Calculated properties

tetragonal Ca$_2$TiO$_4$ [I4/mmm, tetragonal], free holes by r2SCAN + spin-orbit coupling → peak τ-scaled power factor σS²/τ at 300 K 14 ×10¹⁰ W/(m K² s), peak τ-scaled power factor σS²/τ at 600 K 34 ×10¹⁰ W/(m K² s), peak τ-scaled power factor σS²/τ at 900 K 50 ×10¹⁰ W/(m K² s)
rhombohedral Ba$_3$V$_2$S$_8$ [R-3m, rhombohedral], free holes by HSE06 + spin-orbit coupling → peak thermoelectric power factor per relaxation time at 300 K for a thermopower magnitude of 100 μV/K or more 7.0 ×10¹⁰ W/(m K² s)
alpha-zirconium oxide phosphate [C2/m, monoclinic], electron carriers by r2SCAN + spin-orbit coupling → peak τ-scaled power factor σS²/τ at 300 K 9.8 ×10¹⁰ W/(m K² s), peak τ-scaled power factor σS²/τ at 600 K 14 ×10¹⁰ W/(m K² s), peak τ-scaled power factor σS²/τ at 900 K 16 ×10¹⁰ W/(m K² s)
triclinic NaLi$_2$BP$_2$O$_8$ [P-1, triclinic], electron carriers by r2SCAN + spin-orbit coupling → peak τ-scaled power factor σS²/τ at 300 K 3.2 ×10¹⁰ W/(m K² s), peak τ-scaled power factor σS²/τ at 600 K 8.8 ×10¹⁰ W/(m K² s), peak τ-scaled power factor σS²/τ at 900 K 16 ×10¹⁰ W/(m K² s)
orthorhombic niobium oxytrifluoride [Cmcm, orthorhombic], free holes by HSE06 + spin-orbit coupling → peak τ-scaled power factor σS²/τ at 300 K 19 ×10¹⁰ W/(m K² s), peak τ-scaled power factor σS²/τ at 600 K 39 ×10¹⁰ W/(m K² s), peak τ-scaled power factor σS²/τ at 900 K 54 ×10¹⁰ W/(m K² s)
BaTeS3 [Pnma], holes by r2SCAN + spin-orbit coupling → peak τ-scaled power factor σS²/τ at 300 K 13 ×10¹⁰ W/(m K² s), peak τ-scaled power factor σS²/τ at 600 K 25 ×10¹⁰ W/(m K² s), peak τ-scaled power factor σS²/τ at 900 K 33 ×10¹⁰ W/(m K² s)
orthorhombic NaCdSb [Pnma, orthorhombic], electron carriers by r2SCAN + spin-orbit coupling (remark: The undoped crystal's own electrons and holes change the coefficient by 10 μV/K or more up to 10¹⁹ per cm³ at 600 K and up to 10¹⁹ at 900 K, and the second set's often at heavier doping and lower temperature too. Those values hang on the gap, and on giving electrons and holes the same relaxation time. r2SCAN usually makes a gap too narrow. HSE06 gives these bands a gap of 0.43 eV) → peak τ-scaled power factor σS²/τ at 600 K 26 ×10¹⁰ W/(m K² s), peak τ-scaled power factor σS²/τ at 900 K 55 ×10¹⁰ W/(m K² s)
cubic yttrium platinum antimonide [F-43m, cubic], electron carriers by r2SCAN + spin-orbit coupling (remark: The undoped crystal's own electrons and holes change the coefficient by 10 μV/K or more up to 10¹⁸ per cm³ at 600 K and up to 10¹⁹ at 900 K, and the second set's often at heavier doping and lower temperature too. Those values, of which some even have their sign reversed, hang on the gap, and on giving electrons and holes the same relaxation time. HSE06 gives these bands a gap of 0.58 eV) → peak thermoelectric power factor per relaxation time at 300 K for a thermopower magnitude of 100 μV/K or more 22 ×10¹⁰ W/(m K² s)
cubic thallium vanadium sulfide [I-43m, cubic], electron carriers by r2SCAN + spin-orbit coupling → peak τ-scaled power factor σS²/τ at 300 K 25 ×10¹⁰ W/(m K² s), peak τ-scaled power factor σS²/τ at 600 K 37 ×10¹⁰ W/(m K² s), peak τ-scaled power factor σS²/τ at 900 K 41 ×10¹⁰ W/(m K² s)
SrTeS2 [C2/c], holes by r2SCAN + spin-orbit coupling (remark: The undoped crystal's own electrons and holes change the coefficient by 10 μV/K or more up to 10¹⁹ per cm³ at 900 K, and the second set's often at heavier doping and lower temperature too. Those values, of which some even have their sign reversed, hang on the gap, and on giving electrons and holes the same relaxation time. r2SCAN usually makes a gap too narrow. HSE06 gives these bands a gap of 1.45 eV) → peak τ-scaled power factor σS²/τ at 300 K 28 ×10¹⁰ W/(m K² s), peak τ-scaled power factor σS²/τ at 600 K 36 ×10¹⁰ W/(m K² s), peak τ-scaled power factor σS²/τ at 900 K 38 ×10¹⁰ W/(m K² s)
hexagonal CsLi(NH$_2$)$_2$ [P6$_2$22, hexagonal], free holes by HSE06 + spin-orbit coupling (remark: The holes are so heavy that they may hop rather than move in bands, which the calculation assumes) → peak τ-scaled power factor σS²/τ at 300 K 11 ×10¹⁰ W/(m K² s), peak τ-scaled power factor σS²/τ at 600 K 11 ×10¹⁰ W/(m K² s), peak τ-scaled power factor σS²/τ at 900 K 10 ×10¹⁰ W/(m K² s)
monoclinic Mg$_3$Se$_2$S [Cc, monoclinic], electron carriers by r2SCAN + spin-orbit coupling → peak τ-scaled power factor σS²/τ at 300 K 6.4 ×10¹⁰ W/(m K² s), peak τ-scaled power factor σS²/τ at 600 K 22 ×10¹⁰ W/(m K² s), peak τ-scaled power factor σS²/τ at 900 K 40 ×10¹⁰ W/(m K² s)
Ba2BiTaO6 [R-3], electrons by HSE06 + spin-orbit coupling → peak τ-scaled power factor σS²/τ at 300 K 11 ×10¹⁰ W/(m K² s), peak τ-scaled power factor σS²/τ at 600 K 34 ×10¹⁰ W/(m K² s), peak τ-scaled power factor σS²/τ at 900 K 55 ×10¹⁰ W/(m K² s)
monoclinic Li$_2$Nb$_4$O$_{11}$ [C2/m, monoclinic], electron carriers by HSE06 + spin-orbit coupling → peak τ-scaled power factor σS²/τ at 300 K 8.5 ×10¹⁰ W/(m K² s), peak τ-scaled power factor σS²/τ at 600 K 15 ×10¹⁰ W/(m K² s), peak τ-scaled power factor σS²/τ at 900 K 19 ×10¹⁰ W/(m K² s)
monoclinic Be$_2$Ge$_2$AsP$_3$ [C2, monoclinic], free holes by r2SCAN + spin-orbit coupling (remark: The undoped crystal's own electrons and holes change the coefficient by 10 μV/K or more up to 10¹⁸ per cm³ at 900 K, and the second set's often at heavier doping and lower temperature too. Those values hang on the gap, and on giving electrons and holes the same relaxation time. r2SCAN usually makes a gap too narrow. HSE06 gives these bands a gap of 1.44 eV) → peak τ-scaled power factor σS²/τ at 300 K 12 ×10¹⁰ W/(m K² s), peak τ-scaled power factor σS²/τ at 600 K 38 ×10¹⁰ W/(m K² s), peak τ-scaled power factor σS²/τ at 900 K 70 ×10¹⁰ W/(m K² s)
monoclinic scandium carbodiimide [C2/m, monoclinic], free holes by HSE06 + spin-orbit coupling → peak τ-scaled power factor σS²/τ at 300 K 8.5 ×10¹⁰ W/(m K² s), peak τ-scaled power factor σS²/τ at 600 K 17 ×10¹⁰ W/(m K² s), peak τ-scaled power factor σS²/τ at 900 K 25 ×10¹⁰ W/(m K² s)
rhombohedral Li$_2$Ta$_4$O$_{11}$ [R-3c, rhombohedral], free holes by HSE06 + spin-orbit coupling → peak τ-scaled power factor σS²/τ at 300 K 6.8 ×10¹⁰ W/(m K² s), peak τ-scaled power factor σS²/τ at 600 K 17 ×10¹⁰ W/(m K² s), peak τ-scaled power factor σS²/τ at 900 K 21 ×10¹⁰ W/(m K² s)
Ba2AgCuS2F2 [P-4m2], electrons by r2SCAN + spin-orbit coupling → peak τ-scaled power factor σS²/τ at 300 K 2.6 ×10¹⁰ W/(m K² s), peak τ-scaled power factor σS²/τ at 600 K 6.6 ×10¹⁰ W/(m K² s), peak τ-scaled power factor σS²/τ at 900 K 11 ×10¹⁰ W/(m K² s)
monoclinic AgAuP$_3$ [C2/m, monoclinic], free holes by HSE06 + spin-orbit coupling → peak τ-scaled power factor σS²/τ at 300 K 3.7 ×10¹⁰ W/(m K² s), peak τ-scaled power factor σS²/τ at 600 K 13 ×10¹⁰ W/(m K² s), peak τ-scaled power factor σS²/τ at 900 K 27 ×10¹⁰ W/(m K² s)